{"compound": "LaNi2As2 (112) surface", "space_group": "P4/nmm, no. 129", "method": "RPBE", "remark": "on (112), next to Ni", "dissociative adsorption barrier of gas-phase H2 (RPBE) [eV]": 0.15, "RPBE activation energy for H2* dissociation [eV]": 0.25, "RPBE transition-state energy for H2 dissociation [eV]": 0.15}